| compound | space group | theory | cell volume V (Z = 1) [Å³] | volume per atom [Å³] |
|---|---|---|---|---|
| BaMgAsH | P3m1, #156 | HSE06 | 89.44 | 22.36 |